With r2SCAN, we obtain for Sr2Ni10H (Cmmm) a unit cell volume (26 atoms) of 344.8 Å³. Calculations on ZrRuZn2 (Pmmn, orthorhombic) with r2SCAN yield a unit cell volume (Z = 2) of 124.6 Å³. Calculations on anti-NiAs-type NbN with LDA yield a unit cell volume (4 atoms) of 40.63 Å³. Calculations on ZrTaNb2N4 (P3m1, trigonal) with TPSS yield a unit cell volume of 89.08 Å³ and a number of formula units Z of 1. With SOGGA11, we obtain for Np (P4/nmm, tetragonal) a unit cell volume of 66.95 Å³ and a number of atoms in the cell of 4. With r2SCAN, we obtain for ordered Sc0.75Al0.25N (P4/mmm, tetragonal) a unit cell volume (8 atoms) of 85.76 Å³. With rigid-ion Morse (force field), we obtain for SrCaTi2O6 (I-42m) a unit cell volume of 234.1 Å³, a number of formula units Z of 2 and a volume per atom of 11.70 Å³. With HSE06, we obtain for Co2WAl2 (I4/mmm, tetragonal) (remark: doubtful) a unit cell volume (10 atoms) of 139.2 Å³. With PBEsol, we obtain for beryllonite (NaBePO4) a unit cell volume (Z = 12) of 905.5 Å³ and a volume per atom of 10.78 Å³. Calculations on P2OS2 (C2/m) with MACE-MPA-0+D3(BJ) (machine-learned potential) yield a unit cell volume of 365.1 Å³, a number of atoms in the cell of 20 and a volume per atom of 18.26 Å³. With N12, we obtain for AuIrSe2 (R-3m, rhombohedral) a unit cell volume (hexagonal axes, Z = 3) of 263.6 Å³. Calculations on Nb3Mo3IrAl (R3, rhombohedral) with r2SCAN yield a unit cell volume (hexagonal axes, 24 atoms) of 388.4 Å³ and a volume per atom of 16.18 Å³. With rev-vdW-DF2, we obtain for ZrBr2I2 (C2/c, monoclinic) a unit cell volume of 727.2 Å³, a number of atoms in the cell of 20 and a volume per atom of 36.36 Å³. Calculations on LN-type ZnSnO3 with r2SCAN+D3(BJ) yield a unit cell volume (hexagonal axes) of 334.3 Å³ and a number of formula units Z of 6. With vdW-DF2, we obtain for AlCu (P-6m2, hexagonal) a unit cell volume (Z = 1) of 29.07 Å³. Calculations on ThCo2Ge2 (I4/mmm) with PBE yield a unit cell volume of 168.6 Å³ and a number of formula units Z of 2. Calculations on CrSbCl (P3m1, trigonal) with LDA (remark: not the ground state) yield a unit cell volume (3 atoms) of 64.89 Å³ and a volume per atom of 21.63 Å³. With r2SCAN, we obtain for SrAl2S4 (Fddd, orthorhombic) a unit cell volume of 5255 Å³ and a number of atoms in the cell of 224. Calculations on Rb2ThF6 (P-62m, hexagonal) with r2SCAN yield a unit cell volume of 156.3 Å³ and a number of atoms in the cell of 9. With HSE06, we obtain for LaHgS2 (Pmma) a unit cell volume (Z = 2) of 202.5 Å³ and a volume per atom of 25.31 Å³. Calculations on MgSnAs2 (R3m, rhombohedral) with PBE yield a unit cell volume (hexagonal axes, Z = 3) of 350.9 Å³. With RPBE, we obtain for Ag2GaAlO4 (C2/m, monoclinic) a unit cell volume of 187.2 Å³ and a number of formula units Z of 2. Calculations on Sn3MgSe2Te2 (R3m) with PBEsol yield a unit cell volume (hexagonal axes, Z = 3) of 658.0 Å³. Calculations on Y2Rh5Ga2Bi (P4/mbm, tetragonal) with r2SCAN yield a unit cell volume of 349.4 Å³ and a number of atoms in the cell of 20. With r2SCAN+rVV10, we obtain for Al3S3I (Pnma, orthorhombic) a unit cell volume (28 atoms) of 704.8 Å³. With r2SCAN, we obtain for TiCrIr2B2 (P-62m, hexagonal) a unit cell volume of 203.0 Å³ and a number of atoms in the cell of 18. With MACE-MPA-0 (machine-learned potential), we obtain for PbHf2ZrO7 (P21/m) a unit cell volume (Z = 2) of 331.5 Å³. With r2SCAN, we obtain for W3Mn (Pm-3n, cubic) a unit cell volume of 121.2 Å³, a number of atoms in the cell of 8 and a volume per atom of 15.15 Å³. Calculations on Pb4Cd2TeSe5 (C2, monoclinic) with PBEsol yield a unit cell volume of 653.8 Å³, a number of formula units Z of 2 and a volume per atom of 27.24 Å³. With PBEsol, we obtain for MgTiO3 (Cmcm, orthorhombic) a unit cell volume (20 atoms) of 192.2 Å³. Calculations on CaCu3MnTc3O12 (R-3, rhombohedral) with r2SCAN+U yield a unit cell volume (hexagonal axes, Z = 3) of 616.2 Å³. With PBEsol+D3, we obtain for Cd2BiSbO6 (R-3) a unit cell volume (hexagonal axes, Z = 3) of 415.0 Å³.